We ran DFT-r2SCAN on a (101) slab of tetragonal La8Pt17Sb14 in I4cm, No. 108 (remark: on the PtSb side of (101), with the saddle 0.84 eV below the gas) and found that its ΔE‡_diss from H2S(g) (r²SCAN) is 0.00 eV.